Simulation summary

Formula  Symmetry  Method  Remark  Result
Cs4SbBr  P4/mmm  r²SCAN+rVV10  -  unit cell volume 335.0 Å³; number of atoms in the cell 6
CaNi2Pd2Ga6  Amm2  DFT-r2SCAN  -  unit cell volume (Z = 2) 346.5 Å³
VW3  Cmmm  PET-OMAD-S (machine-learned potential)  -  unit cell volume (8 atoms) 120.6 Å³
CsCaI2Br  Pmmm  DFT-PBEsol  -  unit cell volume 204.4 Å³; number of formula units Z 1
NiCu4  R-3m  DFT-r2SCAN  -  unit cell volume (hexagonal axes, 15 atoms) 168.3 Å³
ZnMnSn  P4/nmm  AM05  not the ground state  unit cell volume (6 atoms) 98.22 Å³; volume per atom 16.37 Å³
Y2Ni2Sn  P4/mbm  DFT-r2SCAN  -  unit cell volume (Z = 2) 197.8 Å³
BaRh3O6  Cmcm  r²SCAN+rVV10  -  unit cell volume (Z = 4) 584.0 Å³; volume per atom 14.60 Å³
TaZr2NbSi4  Pmmm  PET-MAD-S 1.6 (machine-learned potential)  -  unit cell volume 136.3 Å³; number of formula units Z 1
Pb2CuWO6  I4/m  DFT-PBEsol  -  unit cell volume (Z = 2) 251.8 Å³; volume per atom 12.59 Å³
Sc5AlN6  P31m  PET-OMAD-S (machine-learned potential)  -  unit cell volume 151.3 Å³; number of formula units Z 1; volume per atom 12.61 Å³
NbVIr6  P-6m2  DFT-HSE06  -  unit cell volume (Z = 1) 112.8 Å³
Nb5WMn4  P4/mmm  DFT-r2SCAN  -  unit cell volume 148.0 Å³; number of atoms in the cell 10
NaInGeS4  I-4  WC  -  unit cell volume (Z = 2) 367.8 Å³; volume per atom 26.27 Å³
Ti2VCN2  P3m1  r²SCAN+rVV10  -  unit cell volume 55.76 Å³; number of formula units Z 1
Sc2IrO6  P-31m  DFT-r2SCAN  -  unit cell volume (9 atoms) 100.7 Å³